r²SCAN+rVV10 run on alpha-dirubidium telluride finished: distance to the convex hull = 0.0 meV atom⁻¹, cohesive energy Ec = 2.59 eV/atom, density ρ = 3.68 g/cm3, heat of formation with spin-orbit effects included = -1.193 eV/atom [observed: Rb2Te (phase not stated): density = 3.62 g/cm³ (pycnometric)]
r²SCAN+U run on V₂OF₅ in P1 finished: distance to the convex hull = 0.0 meV atom⁻¹, density ρ = 3.51 g/cm3
r2SCAN meta-GGA run on Ca2ZnO3 in Immm finished: distance to the convex hull = 90 meV atom⁻¹, cohesive energy Ec = 4.96 eV/atom, density ρ = 4.33 g/cm3
r²SCAN+rVV10 run on Ba₄TiSb₄ in P4₂/nmc finished: distance to the convex hull = 17 meV atom⁻¹, cohesive energy Ec = 3.93 eV/atom, density ρ = 4.98 g/cm3, heat of formation with spin-orbit effects included = -1.156 eV/atom
r²SCAN+rVV10 run on SrLaCuTe₃ in Pnma finished: distance to the convex hull = 37 meV atom⁻¹, cohesive energy Ec = 4.43 eV/atom, density ρ = 5.89 g/cm3, heat of formation with spin-orbit effects included = -1.457 eV/atom
r²SCAN+U run on K₄MnMo₄O₁₅ in P3̄ finished: distance to the convex hull = 0.0 meV atom⁻¹, density ρ = 3.64 g/cm3
r²SCAN+rVV10 run on Rb₄YAc₃Se₈ in R3̄m finished: distance to the convex hull = 16 meV atom⁻¹, cohesive energy Ec = 4.61 eV/atom, density ρ = 5.25 g/cm3, heat of formation with spin-orbit effects included = -2.062 eV/atom
r²SCAN+rVV10 run on TeF₆ (tellurium(VI) fluoride) in Pnma finished: distance to the convex hull = 0.0 meV atom⁻¹, cohesive energy Ec = 3.34 eV/atom, density ρ = 4.17 g/cm3, heat of formation with spin-orbit effects included = -2.213 eV/atom [observed: TeF6 (phase not stated): density = 4.006 g/cm³ (82 K)]
r2SCAN meta-GGA run on KMoO₂(PO₄) in Fddd finished: distance to the convex hull = 0.0 meV atom⁻¹, cohesive energy Ec = 5.31 eV/atom, density ρ = 3.26 g/cm3
r2SCAN meta-GGA run on CuInHfS₄ in Imma finished: distance to the convex hull = 26 meV atom⁻¹, cohesive energy Ec = 4.61 eV/atom, density ρ = 5.59 g/cm3, heat of formation with spin-orbit effects included = -1.111 eV/atom
r2SCAN meta-GGA run on CsRbGeF6 in P312 finished: distance to the convex hull = 69 meV atom⁻¹, cohesive energy Ec = 4.12 eV/atom, density ρ = 3.41 g/cm3
r2SCAN meta-GGA run on BaZnAlF₇ in P2₁/c finished: distance to the convex hull = 0.0 meV atom⁻¹, cohesive energy Ec = 4.95 eV/atom, density ρ = 4.76 g/cm3